When Ru₄Sc₃Ta (#229) (spin-orbit: if heavy) is calculated with the bands' velocities (r2SCAN, with PBEsol's spin-orbit correction), the ħω_p (r²SCAN) is 6.09 eV.